* beta-Mn3Al9Si, magnesium substitutional on manganese (Mg(Mn)), 1 in 6: DFT-r2SCAN (remark: doubtful: the moment doesn't fit the electron count, so bands are partly filled on this k-mesh) calculated ε(lowest unoccupied) − ε(highest occupied) 0.000 eV
* HfGeO4 in C2/c, monoclinic, rhodium substitutional on germanium (Rh(Ge)), 1 in 4: MVS calculated ε(lowest unoccupied) − ε(highest occupied) 0.308 eV
* In2GaAlSb4 in Pm, neutral Sb vacancy (site 7 of 8), 32-atom cell: DFT-r2SCAN calculated ε(lowest unoccupied) − ε(highest occupied) 0.000 eV
* ScSbTe in I4/mmm, Se substituting for Te, 1 in 10: DFT-HSE06 calculated ε(lowest unoccupied) − ε(highest occupied) 0.000 eV
* K3OBr in P4/mbm, neutral Br vacancy, 30-atom cell: GW (G0W0 from HSE06) calculated ε(lowest unoccupied) − ε(highest occupied) 1.654 eV
* Ge2As2Te5 in P-3m1, trigonal, palladium substitutional on germanium (Pd(Ge)), 25% Pd: TASK calculated ε(lowest unoccupied) − ε(highest occupied) 0.000 eV
* Ge3Si in P3, trigonal, antimony substitutional on silicon (Sb(Si)) (site 1 of 3), 16.7% Sb: r2SCAN+SOC calculated ε(lowest unoccupied) − ε(highest occupied) 0.000 eV
* Sn5Ge5Si2 in P3m1, Sb substituting for Ge (site 1 of 5), 1 in 15: DFT-PBEsol calculated ε(lowest unoccupied) − ε(highest occupied) 0.000 eV
* MgHgS2 in Cm, monoclinic, gold substitutional on magnesium (Au(Mg)) (site 2 of 2), 1 in 8: DFT-r2SCAN calculated ε(lowest unoccupied) − ε(highest occupied) 0.309 eV
* L12 Pd3Sn, tungsten substitutional on tin (W(Sn)), 1 in 8: DFT-HSE06 calculated ε(lowest unoccupied) − ε(highest occupied) 0.000 eV
* In2Ga5As5Sb2 in Cm, monoclinic: DFT-HSE06 calculated ε(lowest unoccupied) − ε(highest occupied) 0.105 eV
* θ-Al2O3, rhenium substitutional on aluminum (Re(Al)) (4-fold site), 4.17% Re: DFT-PBEsol calculated ε(lowest unoccupied) − ε(highest occupied) 0.857 eV
* PbSnSe2 in P-1, triclinic, phosphorus substitutional on selenium (P(Se)) (next to 2 Pb and 4 Sn), 1 in 12: DFT-HSE06 calculated ε(lowest unoccupied) − ε(highest occupied) 0.000 eV
* In3Ga4AsSb6 in Cm, monoclinic, neutral vacancy on the antimony sublattice (V(Sb)) (site 4 of 6), 42-atom cell: DFT-r2SCAN calculated ε(lowest unoccupied) − ε(highest occupied) 0.000 eV
* CsO3Br in R3m, rhombohedral, selenium substitutional on bromine (Se(Br)), 1 in 9: DD-r2SCANH calculated ε(lowest unoccupied) − ε(highest occupied) 4.777 eV, total spin moment ms of the cell 1 Bohr magnetons, maximum spin magnetic moment on a single atom 0.214 Bohr magnetons
* Li2TlI3 in P-4m2, tetragonal, neutral vacancy on the iodine sublattice (V(I)) (4-fold site), 48-atom cell: DFT-HSE06 (remark: doubtful: a missing or small moment may come from starting with too little spin, or none) calculated ε(lowest unoccupied) − ε(highest occupied) 0.000 eV
* KTaO3 in Pm-3m, Ru substituting for Ta, 1 in 8: BEEF-vdW calculated ε(lowest unoccupied) − ε(highest occupied) 0.502 eV
* In3Ga2AsSb4 in P1, triclinic, silicon substitutional on indium (Si(In)) (next to 1 As and 3 Sb), 1 in 9: DFT-HSE06 calculated ε(lowest unoccupied) − ε(highest occupied) 0.000 eV
* Sr4FeSbO8 in Cmmm, orthorhombic: DFT-PBEsol (remark: not the ground state) calculated ε(lowest unoccupied) − ε(highest occupied) 0.105 eV, calculated widest gap in the density of states around EF 0.354 eV
* CrAuSe4 in P2/m, monoclinic, neutral vacancy on the gold sublattice (V(Au)), 24-atom cell: DFT-HSE06 calculated ε(lowest unoccupied) − ε(highest occupied) 0.000 eV
* In5GaP4Sb2 in Cm, monoclinic, neutral vacancy on the indium sublattice (V(In)) (site 1 of 5), 36-atom cell: DFT-HSE06 calculated ε(lowest unoccupied) − ε(highest occupied) 0.000 eV
* WCl3Br in C2/m, monoclinic: HISS calculated ε(lowest unoccupied) − ε(highest occupied) 1.388 eV
* α-V2O5, tellurium substitutional on vanadium (Te(V)), 1 in 8: HISS calculated ε(lowest unoccupied) − ε(highest occupied) 2.830 eV, total spin moment ms of the cell 1 Bohr magnetons, maximum spin magnetic moment on a single atom 0.748 Bohr magnetons
* Sb2S3, neutral vacancy on the antimony sublattice (V(Sb)) (site 2 of 2) in a sheet, 30-atom cell: DFT-HSE06 (remark: doubtful: a missing or small moment may come from starting with too little spin, or none) calculated ε(lowest unoccupied) − ε(highest occupied) 0.000 eV
* r-BN, neutral boron interstitial (B(i)), 50-atom cell: DFT-HSE06 calculated ε(lowest unoccupied) − ε(highest occupied) 1.634 eV, total spin moment ms of the cell 1 Bohr magnetons, maximum spin magnetic moment on a single atom 0.241 Bohr magnetons
* Cd2Sn3ZnO6 in Cm, monoclinic, neutral cadmium antisite on the tin site (Cd(Sn)) (site 3 of 3), 24-atom cell: r2SCAN0 calculated ε(lowest unoccupied) − ε(highest occupied) 1.255 eV